Q: What does r2SCAN give for NiPt2Cu2 (C2/m)?
A: The per-atom electron population of the occupied Ni(3d) states is 8.8, the occupied Ni 3d band centre relative to EF is -1.91 eV, the per-atom electron population of the occupied Pt(5d) states is 9.1, the occupied Pt 5d band centre relative to EF is -3.44 eV, the per-atom electron population of the occupied Cu(3d) states is 9.7 and the occupied Cu 3d band centre relative to EF is -2.61 eV.

Q: What does r2SCAN give for CaYb2O4 (Pnma) (remark: the magnetic order is undecided)?
A: The magnetization M is 0.29 μB per atom.

Task: estimate the r2SCAN result for Ag2Ga3 (C2/c).
Answer: 4d-projected local density of states at the Fermi level per eV per silver atom 0.057, 4s-projected local density of states at the Fermi level per eV per gallium atom 0.085 and 4p-projected local density of states at the Fermi level per eV per gallium atom 0.32

Task: estimate the r2SCAN+rVV10 result for C6H6N2O (P21/c, No. 14).
Answer: E_hull 178 meV per atom, cohesive energy 5.03 eV/atom and mass density 1.52 g/cm3

Task: estimate the HSE06 result for TlPbZrTaO6 (Pmn21, No. 31).
Answer: theoretical bandgap energy 3.38 eV

Q: What does r2SCAN+rVV10 give for Ba2ZnBiAs (P21/m, No. 11)?
A: The band gap pressure coefficient is -57.5 meV/GPa, the theoretical band-gap deformation potential dE_g/d ln V is 1.67 eV, the theoretical volume deformation potential of the minimum direct band gap is 1.67 eV and the inverse volume compressibility is 29.0 GPa.

Task: estimate the EAM (force field) result for 2H-Ag (+2% biaxial strain in the (11-20) plane, other dimensions held) (remark: without LO-TO splitting).
Answer: highest Γ-point phonon frequency 148 1/cm

Task: estimate the r2SCAN+SOC result for electron carriers in CoAsS (P213, No. 198) (remark: The undoped crystal's own electrons and holes change the coefficient by 10 μV/K or more up to 10¹⁹ per cm³ at 900 K, and the second set's often at heavier doping and lower temperature too. Those values hang on the gap, and on giving electrons and holes the same relaxation time. r2SCAN usually makes a gap too narrow. HSE06 gives these bands a gap of 1.72 eV).
Answer: S at carrier concentration 1e+18 cm⁻³ and T = 600 K -811 μV K⁻¹, S at carrier concentration 1e+19 cm⁻³ and T = 600 K -614 μV K⁻¹, S at carrier concentration 1e+20 cm⁻³ and T = 600 K -416 μV K⁻¹ and S at carrier concentration 1e+21 cm⁻³ and T = 600 K -220 μV K⁻¹

Task: estimate the r2SCAN result for TiVAu (P4/nmm, No. 129).
Answer: magnitude of the V spin magnetic moment with spin-orbit coupling 1.69 μB

Task: estimate the HSE06 result for V2Fe (P-3m1) (at 2.5 GPa).
Answer: lowest zone-centre optic mode frequency (negative when imaginary) 266.4 1/cm

Q: What does r2SCAN+rVV10 give for the 1L ZrS3/Bi (01-12) interface?
A: The energy per unit area to separate the interface into unrelaxed slabs is 0.338 J/m2 and the work function Φ of the contact is 4.184 eV.

Q: What does r2SCAN give for Ti3Rh4Sn (Pmma, No. 51)?
A: The per-atom electron population of the occupied Sn(5p) states is 2.9 and the occupied Sn 5p band centre relative to EF is -4.23 eV.

Q: What does HSE06 give for In4AsSb3 (I-42m)?
A: The theoretical bandgap energy is 0.26 eV.

Q: What does r2SCAN+rVV10 give for C6H7K2NO9S (P-1)?
A: The compression modulus is 23 GPa.

Task: estimate the r2SCAN result for MgSO4 (I41/amd, No. 141).
Answer: valence-band separation Ev1 − Ev2 0.10 eV

Q: What does MACE-MPA-0 (machine-learned potential) give for a neutral Pt vacancy in SrPt2Zn4 (P42/mnm) (28-atom cell, from the pure elements)?
A: The defect formation energy is 1.80 eV.

Q: What does r2SCAN+rVV10 shifted to the HSE06 gap give for AmO2F2 (R-3m, No. 166)?
A: The n⊥c (λ = 589 nm) is 1.61 and the refractive index nc at 589 nm is 2.11.

Task: estimate the r2SCAN result for RbCo2Se3 (Cmcm, No. 63).
Answer: Co quadrupolar coupling magnitude 33.8 MHz and highest nuclear quadrupole resonance frequency of cobalt 6.84 MHz

Task: estimate the r2SCAN result for Hf3ZrGeSi (C2, No. 5).
Answer: ΔEf -0.77 eV/atom

Task: estimate the r2SCAN+rVV10 result for RbPbIrCl6 (P-31c, No. 163).
Answer: principal EFG component Vzz at the Cl site 17.4 ×10²¹ V/m², ηQ(Cl) 0.46, Cl quadrupolar coupling magnitude 34.4 MHz and highest nuclear quadrupole resonance frequency of chlorine 17.8 MHz

Task: estimate the r2SCAN+rVV10 result for Pd2InF8 (C2/m, No. 12).
Answer: maximum spin moment within an atomic sphere 0.30 μB

Task: estimate the HSE06+SOC result for electron carriers in ordered Hg0.5Zn0.5Se (Pmn21, No. 31).
Answer: S at carrier concentration 1e+18 cm⁻³ and T = 900 K -325 μV K⁻¹ and S at carrier concentration 1e+19 cm⁻³ and T = 900 K -155 μV K⁻¹

Q: What does r2SCAN give for the (107) surface of Na5Ca2 (I4/mmm)?
A: The work function φ is 2.82 eV.

Task: estimate the r2SCAN+rVV10 result for C8H4O6U (C2/c, No. 15).
Answer: electron DOS effective mass 42 m0, effective conduction band density of states (300 K) 6.7e+21 cm⁻³, splitting between the lowest and second-lowest conduction bands 0.00 eV, effective mass of a hole (m*h) 2.0 m0, hole density-of-states effective mass 2.6 m0 and effective density of states for holes at T = 300 K 1.1e+20 cm⁻³